DFT results

[r²SCAN] tantalum hemihydride (Ta2H) (P23, #195): total magnetic moment per atom = 0.00 μB/atom